Crystal & Symmetry & System & Functional & Elastic strain energy [meV/atom] & Mean biaxial stress (tension positive) [GPa] \\
\hline
PbSi$_{2}$CGe$_{2}$ & P3m1, no. 156 & (11$\bar{2}$0) in-plane biaxial strain of +2% & HSE06 & 9.802 & 3.754 \\